DFT results

compound	symmetry	case	method	result
K4H2ClBr	P2/m, no. 10	at 2 GPa	G0W0+BSE	electron–hole binding energy of the lowest direct excitonic state 1.115 eV; lowest bright exciton energy 5.726 eV; refractive index n at 589 nm with electron-hole interaction 1.683
Ti3SnO8	C222, no. 21	-	HSE06+BSE	electron–hole binding energy of the lowest direct excitonic state 0.603 eV; refractive index n at 589 nm with electron-hole interaction 2.385
SrC2	C2/m, no. 12	-	HSE06+BSE	electron–hole binding energy of the lowest direct excitonic state 0.880 eV; refractive index n at 589 nm with electron-hole interaction 1.978
LiO	P42/mnm, no. 136	at 5 GPa	HSE06+BSE	electron–hole binding energy of the lowest direct excitonic state 3.842 eV; lowest bright exciton energy 5.034 eV